{"compound": "V3Si2", "space_group": "P4/mbm", "method": "r²SCAN", "remark": "metallic, and in good metals electrons carry most of the heat", "electronic thermal conductivity at room temperature from the Wiedemann–Franz law (PBEsol) [W m⁻¹ K⁻¹]": 11, "B/G": 1.39, "longitudinal sound velocity v_L [km/s]": 8.17, "v_t [km/s]": 4.95, "Debye-averaged speed of sound [km/s]": 5.47, "Debye temperature T_D [K]": 692, "theoretical minimum κ_L [W m⁻¹ K⁻¹]": 1.8}
{"compound": "CaPdGa6", "space_group": "P4/mmm", "method": "r²SCAN", "Drude plasma energy ħΩ_p [eV]": 6.01, "Fermi velocity v_F (rms) [×10⁵ m/s]": 10.1, "resistivity–mean free path product (ρλ) [×10⁻¹⁶ Ω m²]": 14.2, "ω_p,min [eV]": 4.21, "maximum plasma frequency [eV]": 6.72, "resistivity scaling figure of merit ρλ for the best axis [×10⁻¹⁶ Ω m²]": 11.3}